First-principles data

r²SCAN+D3(BJ) predicts that Ga3AlSe2S2 [No. 156] (uniaxial strain ε = +2.4% along [1-100]) has a hole effective mass m_h* harmonically averaged over directions of 0.443 m₀, an energy relative to the unstrained structure of 3.999 meV atom⁻¹ and a uniaxial tensile stress (negative in compression) of 2.398 GPa.